Compound & Symmetry & Theory & Remark & Result \\
\hline
Li3Pt6Al & Cmmm & r2SCAN & - & net moment 0.00 μB per formula unit \\
rhombohedral CoNbO$_{3}$ & R$\bar{3}$, No. 148 & PBEsol & - & total spin moment 0.00 μB/formula unit \\
rhombohedral ScAl$_{3}$CO$_{4}$ & R3m, No. 160 & r2SCAN & - & net moment per formula unit 0.00 μB \\
fct PtCo & - & PBEsol & not the ground state & magnetic moment 0.00 μB/formula unit \\